Calculated properties

[r²SCAN+rVV10] C6N3S2F8 in P-1, triclinic: effective electron mass along a direction 5° from [010] = 2.2 mₑ, electron effective mass at 7° from the a axis = 6.0 mₑ
[r²SCAN] pre-perovskite lead titanate in I4/m, tetragonal: average electron effective mass = 1.20 mₑ
[HSE06 with spin–orbit coupling] InAlN2 in Pmc21, orthorhombic, p-type conduction: Seebeck coefficient at 600 K and a carrier concentration of 1e+18 cm⁻³ = 658 μV/K, Seebeck coefficient at 600 K and a carrier concentration of 1e+19 cm⁻³ = 460 μV/K, Seebeck coefficient at 600 K and a carrier concentration of 1e+20 cm⁻³ = 267 μV/K, Seebeck coefficient at 600 K and a carrier concentration of 1e+21 cm⁻³ = 116 μV/K
[r²SCAN+rVV10] K4RaCl6 in Cmcm: average Bader charge of K = 0.85 e, average Bader charge of Ra = 1.65 e, average Bader charge of Cl = -0.84 e
[r²SCAN+U] delta-manganese orthogermanate: V/N = 10.3 Å³ per atom
[r²SCAN+U] CaMo2O4 in Pmmn, orthorhombic (remark: without LO-TO splitting): highest-frequency Γ mode without LO–TO splitting = 615 1/cm
[r²SCAN+rVV10] ZnIn2Te2Se2 in P1, triclinic: incompressibility = 35 GPa
[r²SCAN] Y2RuZn4 in P4/nmm: L* = 79, colour parameter a* = 4, CIELAB b* = -1, C* (CIELAB color) = 4
[r²SCAN+U+rVV10] Mn2PdO6 in P-31m, trigonal: unsigned quadrupole coupling constant (QCC) of O = 3.86 MHz, maximum oxygen nuclear quadrupole resonance (NQR) frequency = 1.05 MHz
[r²SCAN+rVV10] BiCmCl6 in C2, monoclinic: Cm magnetic moment = 6.68 μB
[r²SCAN+rVV10] Sn11AsS24 in R-3, rhombohedral (remark: the magnetic order is undecided): net magnetization = 0.03 μ_B/atom
[r²SCAN+rVV10] SrCaCdAsP in Cmc21, orthorhombic: E_f = -1.14 eV/atom
[r²SCAN] ScHf3P4 in P2/c, monoclinic: worst-axis ρ0λ = 16.9 ×10⁻¹⁶ Ω m²
[HSE] phenacite-type germanium nitride, [1-100]–[11-20] shear strain: +2.4%: average distance from each atom to its closest neighbor = 1.829 angstrom, shortest Ge nearest-neighbour distance = 1.826 angstrom, largest Ge–ligand distance in the first coordination shell = 1.845 angstrom
[r²SCAN+rVV10] TlUTe2Br in P21/m, monoclinic: b-axis hole effective mass = 0.40 mₑ, c-axis hole mass mh,c = 2.7 mₑ
[r²SCAN] Th3SnC in Cmcm, orthorhombic: R(450 nm) = 50 %, R(550 nm) = 55 %, R(633 nm) = 58 %, R(650 nm) = 58 %